[r²SCAN+U] monoclinic strontium bismuth manganese oxide (SrBiMn₂O₆) in Cm, monoclinic: principal component of the electric field gradient at the strontium site = -2.13 ×10²¹ V/m², ηQ(Sr) = 0.08, absolute value of eQV_zz/h at the strontium nucleus = 15.7 MHz, highest pure quadrupole resonance frequency of strontium = 2.62 MHz, principal component of the electric field gradient at the bismuth site = -22.3 ×10²¹ V/m², ηQ(Bi) = 0.32